Simulation summary

Within DFT-r2SCAN, Zr4InN (P2/m) is found to have a permittivity at 633 nm (ε2) of 19.